Simulation summary

[HSE06 hybrid DFT] MgHfIrGa (F-43m, cubic): unit cell volume (16 atoms) = 257.2 Å³, volume per atom = 16.08 Å³
[PET-OMat-S+D3(BJ) (machine-learned potential)] Cd2Si2SbPAs2 (C2, monoclinic): unit cell volume = 390.2 Å³, number of atoms in the cell = 16
[r2SCAN+rVV10] Ca2Er3Te6 (C2/m): unit cell volume = 702.5 Å³, number of atoms in the cell = 22
[r2SCAN meta-GGA] PtGe3 (P-3m1, trigonal): unit cell volume = 1582 Å³, number of atoms in the cell = 80, volume per atom = 19.78 Å³
[r2SCAN+D3(BJ)] ZnPSeS2 (P-1): unit cell volume (Z = 2) = 206.5 Å³
[r2SCAN meta-GGA] KLiS (P63/mmc, hexagonal): unit cell volume = 136.5 Å³, number of atoms in the cell = 6
[DFT (PBE)] cubic double perovskite La2CoMnO6: unit cell volume = 465.6 Å³, number of formula units Z = 4
[DFT-LDA] LiCl (P63mc, hexagonal): unit cell volume (Z = 2) = 76.49 Å³
[r2SCAN+U] Rb3AgNi2Cl9 (P-3m1, trigonal): unit cell volume = 363.2 Å³, number of atoms in the cell = 15
[r2SCAN meta-GGA] Cs3Bi (Fm-3m): unit cell volume (Z = 4) = 822.3 Å³
[r2SCAN meta-GGA] Nd4Si2O7Se3 (I41/amd, tetragonal): unit cell volume (128 atoms) = 2127 Å³
[DFT (PBEsol)] Cd3S2Se (P3m1, trigonal): unit cell volume (12 atoms) = 310.9 Å³, volume per atom = 25.91 Å³